With r²SCAN+rVV10, we obtain for Zn4SeS3 [R3m] a total spin moment of 0.00 μB/formula unit.